DFT results

Q: What does r2SCAN meta-GGA give for Y2Au3Al4Sn (space group P-4m2)?
A: The main component Vzz of the EFG tensor at Y is 5.53 ×10²¹ V/m², the asymmetry parameter of the electric field gradient at Y is 0.23, the main component Vzz of the EFG tensor at Sn is -15.2 ×10²¹ V/m² and the asymmetry parameter of the electric field gradient at Sn is 0.00.

Q: What does r2SCAN+rVV10 give for Ba₂AsBr (space group R3̄m, no. 166)?
A: The main component Vzz of the EFG tensor at Ba is 4.37 ×10²¹ V/m², the asymmetry parameter of the electric field gradient at Ba is 0.00, the unsigned quadrupole coupling constant (QCC) of Ba is 24.9 MHz, the highest Ba NQR frequency is 12.5 MHz, the main component Vzz of the EFG tensor at As is 3.26 ×10²¹ V/m² and the asymmetry parameter of the electric field gradient at As is 0.00.

Q: What does r2SCAN meta-GGA give for Y₃CuAl₃Sn₂ (space group P6̄2m, no. 189)?
A: The main component Vzz of the EFG tensor at Y is 1.46 ×10²¹ V/m², the asymmetry parameter of the electric field gradient at Y is 0.38, the main component Vzz of the EFG tensor at Cu is -1.47 ×10²¹ V/m², the asymmetry parameter of the electric field gradient at Cu is 0.00, the unsigned quadrupole coupling constant (QCC) of Cu is 7.83 MHz and the highest Cu NQR frequency is 3.92 MHz.

Q: What does r2SCAN meta-GGA give for Ti₃Pd₂Al₂ (space group R3̄m, no. 166)?
A: The main component Vzz of the EFG tensor at Pd is 3.85 ×10²¹ V/m², the asymmetry parameter of the electric field gradient at Pd is 0.00, the unsigned quadrupole coupling constant (QCC) of Pd is 61.4 MHz, the highest Pd NQR frequency is 18.4 MHz, the main component Vzz of the EFG tensor at Al is 1.88 ×10²¹ V/m² and the asymmetry parameter of the electric field gradient at Al is 0.00.

Task: estimate the r2SCAN+rVV10 result for AgGe₂Te₄ (space group P4̄2m, no. 111).
Answer: main component Vzz of the EFG tensor at Te -48.4 ×10²¹ V/m² and asymmetry parameter of the electric field gradient at Te 0.65

Task: estimate the r2SCAN meta-GGA result for Y2Pd4AlSn (space group P-3m1).
Answer: main component Vzz of the EFG tensor at Y -4.37 ×10²¹ V/m², asymmetry parameter of the electric field gradient at Y 0.00, main component Vzz of the EFG tensor at Al 3.60 ×10²¹ V/m², asymmetry parameter of the electric field gradient at Al 0.00, unsigned quadrupole coupling constant (QCC) of Al 12.8 MHz and highest Al NQR frequency 3.83 MHz

Q: What does r2SCAN meta-GGA give for SrVO₂(SeO₃)F (space group Pbca, no. 61)?
A: The main component Vzz of the EFG tensor at Sr is -5.24 ×10²¹ V/m², the asymmetry parameter of the electric field gradient at Sr is 0.27, the unsigned quadrupole coupling constant (QCC) of Sr is 38.7 MHz, the highest Sr NQR frequency is 6.41 MHz, the main component Vzz of the EFG tensor at V is -6.30 ×10²¹ V/m² and the asymmetry parameter of the electric field gradient at V is 0.55.

Task: estimate the r2SCAN meta-GGA result for MnPd₆Al (space group P4/mmm, no. 123).
Answer: main component Vzz of the EFG tensor at Mn 0.13 ×10²¹ V/m², asymmetry parameter of the electric field gradient at Mn 0.00, unsigned quadrupole coupling constant (QCC) of Mn 1.05 MHz, highest Mn NQR frequency 0.314 MHz, main component Vzz of the EFG tensor at Al -0.25 ×10²¹ V/m² and asymmetry parameter of the electric field gradient at Al 0.00

Task: estimate the r2SCAN+U result for Fe₃CrSn₂(PO₄)₆ (space group R3, no. 146).
Answer: main component Vzz of the EFG tensor at Cr 1.28 ×10²¹ V/m², asymmetry parameter of the electric field gradient at Cr 0.00, unsigned quadrupole coupling constant (QCC) of Cr 4.63 MHz and highest Cr NQR frequency 2.32 MHz

Task: estimate the r2SCAN+U result for PbCdMnF₆ (space group P3̄1c, no. 163).
Answer: main component Vzz of the EFG tensor at Pb 0.42 ×10²¹ V/m², asymmetry parameter of the electric field gradient at Pb 0.00, main component Vzz of the EFG tensor at Cd 4.67 ×10²¹ V/m², asymmetry parameter of the electric field gradient at Cd 0.00, main component Vzz of the EFG tensor at Mn 1.49 ×10²¹ V/m² and asymmetry parameter of the electric field gradient at Mn 0.00

Q: What does r2SCAN+rVV10 give for C₁₄H₁₀BrN₃ (space group Cc, no. 9)?
A: The main component Vzz of the EFG tensor at Br is 73.3 ×10²¹ V/m², the asymmetry parameter of the electric field gradient at Br is 0.09, the unsigned quadrupole coupling constant (QCC) of Br is 547 MHz and the highest Br NQR frequency is 274 MHz.

Task: estimate the r2SCAN+rVV10 result for Y₆BiP₂Te₃ (space group C2/m, no. 12).
Answer: main component Vzz of the EFG tensor at Bi 7.36 ×10²¹ V/m², asymmetry parameter of the electric field gradient at Bi 0.70, unsigned quadrupole coupling constant (QCC) of Bi 75.1 MHz, highest Bi NQR frequency 12.0 MHz, main component Vzz of the EFG tensor at P -0.79 ×10²¹ V/m² and asymmetry parameter of the electric field gradient at P 0.19

Task: estimate the r2SCAN meta-GGA result for MnFe₁₄Zn (space group Cmmm, no. 65).
Answer: main component Vzz of the EFG tensor at Mn 2.47 ×10²¹ V/m², asymmetry parameter of the electric field gradient at Mn 0.67, unsigned quadrupole coupling constant (QCC) of Mn 19.7 MHz, highest Mn NQR frequency 5.51 MHz, main component Vzz of the EFG tensor at Zn 0.46 ×10²¹ V/m² and asymmetry parameter of the electric field gradient at Zn 0.23

Task: estimate the r2SCAN meta-GGA result for KBaYSi2O7 (space group P21/c).
Answer: main component Vzz of the EFG tensor at K -1.97 ×10²¹ V/m², asymmetry parameter of the electric field gradient at K 0.78, unsigned quadrupole coupling constant (QCC) of K 2.87 MHz, highest K NQR frequency 1.57 MHz, main component Vzz of the EFG tensor at Ba -7.34 ×10²¹ V/m² and asymmetry parameter of the electric field gradient at Ba 0.35

Task: estimate the r2SCAN meta-GGA result for Fe₃NiPt₁₂ (space group P4/mmm, no. 123).
Answer: main component Vzz of the EFG tensor at Ni -9.78 ×10²¹ V/m², asymmetry parameter of the electric field gradient at Ni 0.00, unsigned quadrupole coupling constant (QCC) of Ni 38.3 MHz and highest Ni NQR frequency 19.1 MHz

Q: What does r2SCAN meta-GGA give for MgAgInGa (space group R3m, no. 160)?
A: The main component Vzz of the EFG tensor at Mg is -0.43 ×10²¹ V/m², the asymmetry parameter of the electric field gradient at Mg is 0.01, the unsigned quadrupole coupling constant (QCC) of Mg is 2.07 MHz, the highest Mg NQR frequency is 0.622 MHz, the main component Vzz of the EFG tensor at Ag is 2.90 ×10²¹ V/m² and the asymmetry parameter of the electric field gradient at Ag is 0.01.

Q: What does r2SCAN+rVV10 give for Y₄AuTeSe₂ (space group P2/m, no. 10)?
A: The main component Vzz of the EFG tensor at Te is 5.31 ×10²¹ V/m² and the asymmetry parameter of the electric field gradient at Te is 0.14.

Task: estimate the r2SCAN+rVV10 result for Ta₂NbTe₂Se₄ (space group P3m1, no. 156).
Answer: main component Vzz of the EFG tensor at Nb -7.34 ×10²¹ V/m², asymmetry parameter of the electric field gradient at Nb 0.00, unsigned quadrupole coupling constant (QCC) of Nb 56.8 MHz and highest Nb NQR frequency 9.47 MHz

Q: What does r2SCAN+rVV10 give for Sr₅As₂OS (space group P4/mmm, no. 123)?
A: The main component Vzz of the EFG tensor at As is -0.46 ×10²¹ V/m², the asymmetry parameter of the electric field gradient at As is 0.00, the unsigned quadrupole coupling constant (QCC) of As is 3.48 MHz, the highest As NQR frequency is 1.74 MHz, the main component Vzz of the EFG tensor at O is 4.86 ×10²¹ V/m² and the asymmetry parameter of the electric field gradient at O is 0.00.

Q: What does r2SCAN meta-GGA give for ScZr3Ni2 (space group Pmc21)?
A: The main component Vzz of the EFG tensor at Sc is -1.59 ×10²¹ V/m², the asymmetry parameter of the electric field gradient at Sc is 0.45, the unsigned quadrupole coupling constant (QCC) of Sc is 8.47 MHz and the highest Sc NQR frequency is 1.78 MHz.

Q: What does r2SCAN meta-GGA give for RuCu2Al3 (space group P4/mmm)?
A: The main component Vzz of the EFG tensor at Ru is 4.62 ×10²¹ V/m², the asymmetry parameter of the electric field gradient at Ru is 0.00, the unsigned quadrupole coupling constant (QCC) of Ru is 51.4 MHz, the highest Ru NQR frequency is 15.4 MHz, the main component Vzz of the EFG tensor at Cu is -3.33 ×10²¹ V/m² and the asymmetry parameter of the electric field gradient at Cu is 0.00.

Q: What does r2SCAN meta-GGA give for La2Ir3Si (space group R-3m)?
A: The main component Vzz of the EFG tensor at La is 9.73 ×10²¹ V/m², the asymmetry parameter of the electric field gradient at La is 0.00, the unsigned quadrupole coupling constant (QCC) of La is 48.5 MHz, the highest La NQR frequency is 10.4 MHz and the asymmetry parameter of the electric field gradient at Si is 0.00.

Task: estimate the r2SCAN meta-GGA result for MoCoP (space group Pnma).
Answer: main component Vzz of the EFG tensor at Mo -9.61 ×10²¹ V/m², asymmetry parameter of the electric field gradient at Mo 0.23, unsigned quadrupole coupling constant (QCC) of Mo 5.11 MHz, highest Mo NQR frequency 1.52 MHz, main component Vzz of the EFG tensor at Co -1.23 ×10²¹ V/m² and asymmetry parameter of the electric field gradient at Co 0.65

Task: estimate the r2SCAN+U result for Rb3TiF6 (space group P-1).
Answer: main component Vzz of the EFG tensor at Ti 8.31 ×10²¹ V/m², asymmetry parameter of the electric field gradient at Ti 0.32, unsigned quadrupole coupling constant (QCC) of Ti 49.7 MHz and highest Ti NQR frequency 10.5 MHz

Q: What does r2SCAN meta-GGA give for Sc₅Rh₂Al₄ (space group Pbam, no. 55)?
A: The main component Vzz of the EFG tensor at Rh is 11.0 ×10²¹ V/m² and the asymmetry parameter of the electric field gradient at Rh is 0.92.

Q: What does r2SCAN+rVV10 give for KPtPaSe₃ (space group Cmcm, no. 63)?
A: The main component Vzz of the EFG tensor at K is -0.44 ×10²¹ V/m², the asymmetry parameter of the electric field gradient at K is 0.14, the unsigned quadrupole coupling constant (QCC) of K is 0.644 MHz and the highest K NQR frequency is 0.323 MHz.

Q: What does r2SCAN meta-GGA give for Y2Pt4Al3 (space group Cmce)?
A: The main component Vzz of the EFG tensor at Y is 2.99 ×10²¹ V/m² and the asymmetry parameter of the electric field gradient at Y is 0.40.

Task: estimate the r2SCAN+rVV10 result for NaHgScCl₆ (space group P3̄1c, no. 163).
Answer: main component Vzz of the EFG tensor at Na 0.00 ×10²¹ V/m², main component Vzz of the EFG tensor at Sc -0.134 ×10²¹ V/m², asymmetry parameter of the electric field gradient at Sc 0.00, unsigned quadrupole coupling constant (QCC) of Sc 0.713 MHz, highest Sc NQR frequency 0.153 MHz and main component Vzz of the EFG tensor at Cl -8.07 ×10²¹ V/m²

Task: estimate the r2SCAN+rVV10 result for AgBr₄Cl (space group P1̄, no. 2).
Answer: main component Vzz of the EFG tensor at Ag 1.89 ×10²¹ V/m², asymmetry parameter of the electric field gradient at Ag 0.91, main component Vzz of the EFG tensor at Cl 28.7 ×10²¹ V/m², asymmetry parameter of the electric field gradient at Cl 0.58, unsigned quadrupole coupling constant (QCC) of Cl 56.7 MHz and highest Cl NQR frequency 29.9 MHz

Task: estimate the r2SCAN meta-GGA result for Y₃Pt₂Zn₃ (space group P6̄2m, no. 189).
Answer: main component Vzz of the EFG tensor at Y 7.69 ×10²¹ V/m², asymmetry parameter of the electric field gradient at Y 0.42, main component Vzz of the EFG tensor at Zn 5.06 ×10²¹ V/m², asymmetry parameter of the electric field gradient at Zn 0.59, unsigned quadrupole coupling constant (QCC) of Zn 14.9 MHz and highest Zn NQR frequency 4.23 MHz

Q: What does r2SCAN meta-GGA give for CaIrGaAl (space group C2/m)?
A: The main component Vzz of the EFG tensor at Ca is -3.93 ×10²¹ V/m², the asymmetry parameter of the electric field gradient at Ca is 0.69, the unsigned quadrupole coupling constant (QCC) of Ca is 3.88 MHz, the highest Ca NQR frequency is 0.789 MHz, the main component Vzz of the EFG tensor at Ga is 9.12 ×10²¹ V/m² and the asymmetry parameter of the electric field gradient at Ga is 0.03.

Task: estimate the r2SCAN meta-GGA result for Fe₄ZnGa₁₁ (space group P2/m, no. 10).
Answer: main component Vzz of the EFG tensor at Zn -13.0 ×10²¹ V/m², asymmetry parameter of the electric field gradient at Zn 0.06, unsigned quadrupole coupling constant (QCC) of Zn 38.5 MHz and highest Zn NQR frequency 11.5 MHz